Simulation summary

compound & symmetry & method & result & experiment \\
\hline
NaCdVO4 & Cmcm & r²SCAN & modulus of rigidity (G) 36 GPa; E-modulus 95 GPa & - \\
trigonal Ti$_{6}$CO$_{2}$ & #162 & r²SCAN & modulus of rigidity (G) 80 GPa; E-modulus 212 GPa & - \\
Sc6ZrSe8 & Fm-3m & r²SCAN & modulus of rigidity (G) 46.5 GPa; E-modulus 117 GPa; ν 0.25; density 5.15 g/cm^3; bulk modulus 78.8 GPa; A$_{U}$ 1.1 & - \\
cubic Hf-Co-Ni-Zn compound HfCoNiZn & #216 & r²SCAN & modulus of rigidity (G) 71.9 GPa; E-modulus 188 GPa; ν 0.31; density 11 g/cm^3; bulk modulus 161 GPa; A$_{U}$ 0.57 & - \\
orthorhombic InBa$_{2}$SbTe$_{5}$ & #36 & r2SCAN+rVV10 & modulus of rigidity (G) 17.6 GPa; E-modulus 45.0 GPa; ν 0.28; density 5.84 g/cm^3; bulk modulus 32.9 GPa; A$_{U}$ 0.54 & InBa2SbTe5 (orthorhombic): density = 6 g/cm³ (153 K, calculated from X-ray cell) \\
Er4S3 & R-3m & r²SCAN & modulus of rigidity (G) 45 GPa; E-modulus 116 GPa & - \\
rhombohedral hafnium nitride Hf$_{3}$N$_{2}$ & #160 & r²SCAN & modulus of rigidity (G) 103 GPa; E-modulus 265 GPa; ν 0.29; density 13.5 g/cm^3; bulk modulus 212 GPa; A$_{U}$ 1.1 & - \\
hexagonal Lu-Mn-Sn compound LuMn$_{6}$Sn$_{6}$ & #191 & r²SCAN & modulus of rigidity (G) 49.8 GPa; E-modulus 119 GPa; ν 0.20; density 8.17 g/cm^3; bulk modulus 64.2 GPa; A$_{U}$ 0.11 & - \\
orthorhombic Mg-Rh-Ir compound MgRhIr$_{2}$ & #44 & r²SCAN & modulus of rigidity (G) 121 GPa; E-modulus 312 GPa; ν 0.29; density 14.9 g/cm^3; bulk modulus 250 GPa; A$_{U}$ 0.31 & - \\
monoclinic Sr-Pd-Bi compound Sr$_{5}$Pd$_{2}$Bi$_{5}$ & #12 & r2SCAN+rVV10 & modulus of rigidity (G) 22.6 GPa; E-modulus 57.6 GPa; ν 0.28; density 7.43 g/cm^3; bulk modulus 41.3 GPa; A$_{U}$ 0.38 & - \\
cubic barium platinum germanide BaPtGe & #198 & r²SCAN & modulus of rigidity (G) 25 GPa; E-modulus 67 GPa & - \\
monoclinic Ta-Co compound Ta$_{5}$Co & #12 & r²SCAN & modulus of rigidity (G) 76 GPa; E-modulus 203 GPa & - \\